Calculated properties

Ac₄Ni₃FeO₁₂ (P1̄), Fe-57 Moessbauer spectrometry
functional: r²SCAN
iron isomer shift referenced to α-Fe foil: 0.19 mm/s
iron quadrupole splitting Δ: 0.06 mm/s
Fe spin moment (atomic sphere): 3.41 μ_B